crystal, symmetry, system, theory, result
rubidium thallium gallium chloride Rb2TlGaCl6, P4/mmm, -, PET-OMat-S (machine-learned potential), wavenumber of the lowest-lying optical phonon at the Brillouin zone centre (negative if imaginary) -137.7 cm⁻¹
aluminum nickel fluoride AlNiF6, R-3, -, r²SCAN, wavenumber of the lowest-lying optical phonon at the Brillouin zone centre (negative if imaginary) 149.4 cm⁻¹
SeOF2, P1, -, rVV10, wavenumber of the lowest-lying optical phonon at the Brillouin zone centre (negative if imaginary) 100.8 cm⁻¹
lithium strontium silver oxide LiSr2AgO4, P4/mmm, -, r²SCAN, wavenumber of the lowest-lying optical phonon at the Brillouin zone centre (negative if imaginary) 102.3 cm⁻¹
intermetallic BaNaMg2In2, P-3m1, -, GGA-PBEsol, "wavenumber of the lowest-lying optical phonon at the Brillouin zone centre (negative if imaginary) 56.41 cm⁻¹; ρab (phonon-limited, 300 K) 46.15 μΩ·cm; phonon contribution to the c-axis resistivity at 300 K 101.0 μΩ·cm; electron-phonon interaction constant lambda 0.651; conduction-electron mean free path at 300 K 3.749 nm"
KPtO6I, P312, +1.5% biaxial strain in the (11-20) plane, r²SCAN, wavenumber of the lowest-lying optical phonon at the Brillouin zone centre (negative if imaginary) 96.83 cm⁻¹; average ε∞ 3.767; polarization-averaged long-wavelength refractive index 1.941
Li2RbSbBr6, R-3, (0001) in-plane biaxial strain of +1.6%, HSE, wavenumber of the lowest-lying optical phonon at the Brillouin zone centre (negative if imaginary) 34.72 cm⁻¹
intermetallic CaLaAuCu, F-43m, -, LDA, wavenumber of the lowest-lying optical phonon at the Brillouin zone centre (negative if imaginary) 58.39 cm⁻¹